Simulation summary

DFT-PBEsol run on Sc2AlO3(BO3) (space group P21/m, monoclinic) finished: ΔEf = -3.18 eV per atom
DFT (LDA) run on MoCo2Ag (space group P4/mmm, tetragonal) finished: ΔEf = 0.36 eV per atom
r2SCAN+rVV10 run on Pb4CuO5 (space group P4, tetragonal) finished: ΔEf = -1.08 eV per atom
r2SCAN+rVV10 run on Be2AlTe2Cl3 (space group C2, monoclinic) finished: ΔEf = -1.09 eV per atom
r2SCAN+rVV10 run on SrGaSiH (space group P3m1, trigonal) finished: ΔEf = -0.53 eV per atom
r2SCAN+rVV10 run on CuVO3 (space group Pnma, orthorhombic) finished: ΔEf = -1.95 eV per atom
DFT-r2SCAN run on potarite (PdHg) finished: ΔEf = -0.23 eV per atom [expt.: formation enthalpy = -11.3 kcal/mol, or -0.245 eV/atom]
DFT-r2SCAN run on Li3MgNi4O8 (space group C2/m) finished: ΔEf = -1.67 eV per atom
r2SCAN+rVV10 run on Na2GeP2S6 (space group P312) finished: ΔEf = -0.67 eV per atom
DFT-r2SCAN run on TlVO2F2 (space group Pmc21, orthorhombic) finished: ΔEf = -2.44 eV per atom
DFT-PBE run on ScYAl2N4 (space group P4mm, tetragonal) (remark: doubtful: it includes the strain energy of another functional's geometry) finished: ΔEf = -1.30 eV per atom
PET-MAD-S 1.6 (machine-learned potential) run on TaNb2N3 (space group P-6m2, hexagonal) finished: ΔEf = -1.37 eV per atom
DFT-r2SCAN run on Ca6Sn2As (space group P-62m, hexagonal) finished: ΔEf = -0.81 eV per atom
DFT-HSE06 run on Ca3GeO (space group C2221) finished: ΔEf = -1.58 eV per atom
DFT-r2SCAN run on Cu2ZnSiTe4 (space group Pmn21, orthorhombic) finished: ΔEf = -0.23 eV per atom
PET-OMat-S (machine-learned potential) run on LaPt2B2C (space group I4/mmm, tetragonal) finished: ΔEf = -0.68 eV per atom
DFT-r2SCAN run on MgPtSi (space group P213, cubic) finished: ΔEf = -0.64 eV per atom
r2SCAN+rVV10 run on Cs2TlSbI6 (space group Fm-3m, cubic) finished: ΔEf = -1.01 eV per atom
DFT-r2SCAN run on Ti2TcFe (space group Fm-3m, cubic) finished: ΔEf = -0.37 eV per atom
r2SCAN+D4 run on Au5SeS2 (space group C2/m) finished: ΔEf = -0.06 eV per atom
DFT-PBEsol run on CdMgSSe (space group R3m) finished: ΔEf = -0.93 eV per atom
r2SCAN+rVV10 run on Rb2NaRhF6 (space group Fm-3m, cubic) finished: ΔEf = -2.69 eV per atom
r2SCAN+D4 run on monoclinic Ag2CO3 finished: ΔEf = -0.87 eV per atom [expt.: formation enthalpy = -506 kJ/mol (monoclinic, 298 K)]
DFT-HSE06 run on KLiTiO3 (space group C2/c, monoclinic) finished: ΔEf = -2.63 eV per atom